DFT results

| Compound | Space group | System | Functional | Remark | Result |
|---|---|---|---|---|---|
| wurtzite ZnO | P63mc, no. 186 | F–vacancy pair moving on the O sublattice, charge state +1 | DFT-HSE06 | - | E_mig within the (0 0 1) plane 2.54 eV; highest saddle-point energy for solute jumps 2.54 eV |
| Sn2TiZr2Se10 | C2/m, no. 12 | - | r2SCAN+D3(BJ) | - | theoretical largest energy gap near the Fermi level 0.324 eV; theoretical electronic gap between occupied and empty levels 0.324 eV |
| Ta2ZrHfSi2 | I4mm, no. 107 | - | DFT-r2SCAN | - | ρλ along the worst axis 20.9 ×10⁻¹⁶ Ω m² |
| Mo2NbCuS6 | Pnma, no. 62 | - | r2SCAN+rVV10 | - | bulk modulus K 86 GPa |
| amorphous germanium-tellurium-selenium (7 at.% Ge, 38 at.% Te and 55 at.% Se) | - | - | r2SCAN+rVV10 | a learned potential made the glass | mean Born charge of Ge 2.53 e; mean Born charge of Se -0.78 e; mean Born charge of Te 0.66 e |
| SrLa2Ta2N6 | I4/mmm | electrons | r2SCAN+SOC | The undoped crystal's own electrons and holes change the coefficient by 10 μV/K or more up to 10¹⁹ per cm³ at 600 K and up to 10²⁰ at 900 K, and the second set's often at heavier doping and lower temperature too. Those values hang on the gap, and on giving electrons and holes the same relaxation time. r2SCAN usually makes a gap too narrow. HSE06 gives these bands a gap of 0.84 eV | maximum PF/τ at room temperature 14 ×10¹⁰ W/(m K² s); maximum PF/τ at 600 K 31 ×10¹⁰ W/(m K² s); maximum PF/τ at 900 K 45 ×10¹⁰ W/(m K² s) |
| Sn2Ge7C3 | Cm, no. 8 | neutral Ge vacancy (VGe) (site 2 of 7), 48-site supercell, all Δμ = 0 relative to the elemental phases | DFT-PBEsol | doubtful: it relaxed to a cell whose proportions differ from the given one's by over 8% | formation enthalpy 1.7 eV |
| ZnNiO2 | R-3m | - | r2SCAN+U | - | ρ 6.86 g/cm³ |